PBEsol+DMFT at 600 K with a fixed double counting predicts that ZrFeBi (F-43m, No. 216) (double counting: fixed, bands: pbesol, kelvin: 600) has a magnetic-ion contribution to the states at the poorer edge of the DMFT gap (0 if there is no gap or a wide band sets it) of 0.00 %.
PBEsol+DMFT at 600 K gives dimolybdenum nitride (I4₁/amd, No. 141) a magnetic-ion contribution to the states at the poorer edge of the DMFT gap (0 if there is no gap or a wide band sets it) of 0.00 %.
PBEsol+DMFT at 600 K gives Ti₂N₂F (I4/mmm, No. 139) a magnetic-ion contribution to the states at the poorer edge of the DMFT gap (0 if there is no gap or a wide band sets it) of 0.00 %.
r²SCAN+DMFT at 600 K with a fixed double counting predicts that V2SnC MAX phase (P63/mmc) has a magnetic-ion contribution to the states at the poorer edge of the DMFT gap (0 if there is no gap or a wide band sets it) of 0.00 %.
PBEsol+DMFT at 600 K with a fixed double counting predicts that ZrNb2C2 (Immm) has a magnetic-ion contribution to the states at the poorer edge of the DMFT gap (0 if there is no gap or a wide band sets it) of 0.00 %.
r²SCAN+DMFT at 600 K with a fixed double counting predicts that titanium monosulfide (P-6m2, No. 187) has a magnetic-ion contribution to the states at the poorer edge of the DMFT gap (0 if there is no gap or a wide band sets it) of 0.00 %.
r²SCAN+DMFT at 600 K with a fixed double counting gives Mn₂Fe (I4/mmm, No. 139) (double counting: fixed, kelvin: 600) a magnetic-ion contribution to the states at the poorer edge of the DMFT gap (0 if there is no gap or a wide band sets it) of 0.00 %.
PBEsol+DMFT at 600 K with a fixed double counting gives Zr₄CoPd₄Sn₄ (P-43m, No. 215) (double counting: fixed, bands: pbesol, kelvin: 600) a magnetic-ion contribution to the states at the poorer edge of the DMFT gap (0 if there is no gap or a wide band sets it) of 0.00 %.